First-principles data

At the r2SCAN level, a (112)-oriented surface of Al$_{4}$Ba in I4/mmm, No. 139 (Al-terminated, with BaAl$_{2}$ beneath) shows a work function of 3.55 eV.
At the PBEsol level, a (001) film of ScNbGe (about 7 Å thick (on the ordered crystal's own axes)) shows a work function of 2.59 eV.